| Formula | Symmetry | Method | Shear modulus μ [GPa] | Young's modulus [GPa] |
|---|---|---|---|---|
| Bi2Se | P-3m1 | r2SCAN+rVV10 | 18 | 45 |